Calculated properties

Q: What does r2SCAN shifted to the HSE06 gap give for cubic Fr3AlF6 [Fm-3m]?
A: The photon energy at which the direct absorption coefficient reaches 10 μm⁻¹ is 9.15 eV, the α_direct at λ = 589 nm is 0.00 per μm and the ideal solar conversion efficiency of a 0.5 micron thick PV cell without phonon-assisted absorption is 0.0 %.